First-principles data

Pt₅Mg₃B (P-62m) by r2SCAN => magnetic moment 0.00 μB/formula unit
W₂Ti₂N₃ (R-3m) by r2SCAN => net magnetic moment 0.00 μB per formula unit
BaB₂Se₆ (Cmce) by r2SCAN+rVV10 => magnetic moment per formula unit 0.00 μB
FeCoBa₄N₄ (Cm) by HSE06 (remark: the magnetic order is undecided) => magnetic moment per formula unit 0.00 μB
ReHfBa₂N₅ (Cmcm) by r2SCAN => total spin moment per formula unit 0.00 μB
L12 Pd3Fe (Pm-3m) by rSCAN => net moment 4.42 μB/formula unit
WSn₃O₆ (C2/c) by r2SCAN => magnetic moment 0.00 μB/formula unit
MnPtF6 (R-3) by r2SCAN+U => total spin moment 0.00 μB/formula unit
YSr₂N₂ (R-3m) by PBEsol => magnetic moment 0.00 μB per formula unit
Zr₄LuLa₂S₁₀ (C2/m) by r2SCAN => net moment per formula unit 0.00 μB
Mo₃TiB₈ (Pm) by r2SCAN => magnetic moment 0.00 μB per formula unit
CuOHF (P2₁/c) by r2SCAN+rVV10 => magnetic moment per formula unit 0.00 μB
Ni₈La₁₅O₃₂ (Cm) by r2SCAN+U => net moment per formula unit 13.00 μB
Mo₃KS₃ (P6₃/m) by r2SCAN => magnetic moment per formula unit 0.00 μB
Na2BeSiSe4 (C2/c) by r2SCAN => total spin moment 0.00 μB per formula unit
NiFeSi (P6₃/mmc) by PBEsol (remark: other calculations of this phase find no net moment) => total spin moment 1.53 μB per formula unit
Al2SnSi2 (Pmm2) by r2SCAN => magnetic moment per formula unit 0.00 μB
SnHo₂I₂ (R-3m) by r2SCAN+rVV10 (remark: 4f moments left out) => net magnetic moment 0.00 μB per formula unit
Be₄Ru₄La (P4₂/n) by r2SCAN => magnetic moment per formula unit 0.00 μB
scheelite GdLiF₄ by PBE0 (remark: in its own antiferromagnetic order) => magnetic moment per formula unit 0.00 μB
Cu₃Ti₃Sb₄ (Cmcm) by r2SCAN+rVV10 => magnetic moment per formula unit 0.00 μB
Be9C3N2 (I-4m2) by r2SCAN => net magnetic moment 0.00 μB per formula unit
NbHfC (Pmn2₁) by r2SCAN => total spin moment 0.00 μB per formula unit
Al₈O₇Cl₈ (Cmm2) by r2SCAN+rVV10 => net moment 0.00 μB/formula unit